Calculations on GdH$_3$Ir (#63) with r²SCAN yield a cell volume (20 atoms) of 208.0 Å³.
Calculations on BeHg$_4$Se$_5$ (#82) with r2SCAN+rVV10 yield a cell volume of 520.2 Å³, a number of atoms in the cell of 20 and a volume per atom of 26.01 Å³.
With PET-OMat-S+D3(BJ) (machine-learned potential), we obtain for Cl$_2$H$_5$N (#44) a cell volume of 218.2 Å³ and a number of formula units Z of 2.
Calculations on CaF2-type nickel disilicide with WC yield a cell volume (Z = 4) of 158.9 Å³.
With PBEsol+D3(BJ), we obtain for Ga2AlP3 (P63mc) a cell volume of 236.6 Å³ and a number of atoms in the cell of 12.
With r²SCAN, we obtain for CsCl-type RuSi (Pm-3m) a cell volume of 24.86 Å³ and a number of atoms in the cell of 2.
Calculations on Ga4P3Sb (Amm2) with optPBE-vdW yield a cell volume of 372.5 Å³ and a number of formula units Z of 2.
With GGA-PBEsol, we obtain for I$_6$PbRb$_2$Sn (#123) a cell volume of 474.0 Å³, a number of atoms in the cell of 10 and a volume per atom of 47.40 Å³.
With LDA, we obtain for Ir$_2$ScTa (#6) a cell volume (Z = 1) of 62.75 Å³.
Calculations on Ag$_5$CuSn$_2$ (#6) with PBE+D3 yield a cell volume of 145.0 Å³ and a number of formula units Z of 1.
With r²SCAN, we obtain for Tl$_2$BeF$_4$ (thallium fluoroberyllate) (#62) a cell volume (28 atoms) of 457.8 Å³.
Calculations on GaO$_6$Tb$_3$ (#36) with r²SCAN yield a cell volume of 536.8 Å³, a number of formula units Z of 4 and a volume per atom of 13.42 Å³.
With r2SCAN+SOC, we obtain for In$_3$Zn$_2$ (#127) a cell volume (Z = 2) of 217.8 Å³.
With r²SCAN, we obtain for Rh$_4$ScY$_3$ (#123) a cell volume of 152.6 Å³ and a number of formula units Z of 1.
With GGA-PBEsol, we obtain for MgV$_2$O$_6$ (magnesium metavanadate) (#12) a cell volume (Z = 2) of 236.8 Å³.
Calculations on zinc-blende InP (F-43m) with GFN1-xTB (tight binding) yield a cell volume (Z = 4) of 213.3 Å³.
With r²SCAN, we obtain for Cu$_4$MgZr (#216) a cell volume (Z = 4) of 343.7 Å³ and a volume per atom of 14.32 Å³.
With PET-OMat-S (machine-learned potential), we obtain for Pt$_5$Sn$_2$ (#123) a cell volume (Z = 1) of 126.2 Å³.
Calculations on As$_2$Pd$_2$Sr (#139) with rev-vdW-DF2 yield a cell volume of 204.5 Å³ and a number of atoms in the cell of 10.
With PET-OMat-S (machine-learned potential), we obtain for GeRh$_4$Sc$_2$Zn (#12) a cell volume of 242.3 Å³ and a number of atoms in the cell of 16.
Calculations on S$_5$SeSn$_3$ (#8) with PET-MAD-S 1.6+D3(BJ) (machine-learned potential) yield a cell volume of 421.6 Å³ and a number of atoms in the cell of 18.
Calculations on PtSbTl (#216) with r2SCAN+rVV10 yield a cell volume (12 atoms) of 281.9 Å³.
Calculations on IrMo$_3$V$_4$ (#123) with r²SCAN yield a cell volume of 113.7 Å³ and a number of atoms in the cell of 8.
With MS2, we obtain for Ta3Sb (Pm-3n) a cell volume of 143.5 Å³ and a number of atoms in the cell of 8.